DFT results

r2SCAN gives La3Ni8Cu [R3m] a ΔE_hull of 43 meV per atom, a cohesive energy per atom of 4.62 eV per atom, a density of states at the Fermi energy of 0.53 per eV per atom, an unenhanced Sommerfeld coefficient γ of 14.9 mJ/(mol K²) and a calculated density of 8.71 g/cm³.
r2SCAN gives Ca4GaPt [C2/c] a ΔE_hull of 62 meV per atom, a cohesive energy per atom of 3.37 eV per atom, a density of states at the Fermi energy of 0.62 per eV per atom, an unenhanced Sommerfeld coefficient γ of 8.76 mJ/(mol K²), a calculated density of 3.97 g/cm³ and a formation enthalpy with spin-orbit coupling of -0.544 eV per atom.